{"compound": "C36H26Cd2Cl4N8", "space_group": "P-1", "method": "r²SCAN+rVV10", "formation energy relative to the convex hull [meV/atom]": 214, "atomisation energy per atom [eV atom⁻¹]": 5.14, "mass per unit volume [g/cm³]": 1.86}
{"compound": "BaCeP2", "space_group": "R-3m, No. 166", "method": "r²SCAN+rVV10", "formation energy relative to the convex hull [meV/atom]": 36, "atomisation energy per atom [eV atom⁻¹]": 4.87, "mass per unit volume [g/cm³]": 4.91}
{"compound": "InIrBr6", "space_group": "C2", "method": "r²SCAN+rVV10", "formation energy relative to the convex hull [meV/atom]": 0.0, "atomisation energy per atom [eV atom⁻¹]": 3.10, "mass per unit volume [g/cm³]": 5.70, "SOC-corrected formation energy [eV atom⁻¹]": -0.704}
{"compound": "Cs2F2ITl", "space_group": "P4/mmm, No. 123", "method": "r²SCAN+rVV10", "formation energy relative to the convex hull [meV/atom]": 44, "atomisation energy per atom [eV atom⁻¹]": 3.35, "mass per unit volume [g/cm³]": 5.38, "SOC-corrected formation energy [eV atom⁻¹]": -2.129}